DFT results

crystal & space group & method & μ_Ce [μ_B] & μ_Pa [μ_B] \\
\hline
Ca2CePaP4 & P2/m, monoclinic & DFT-r2SCAN & 0.83 & 0.04 \\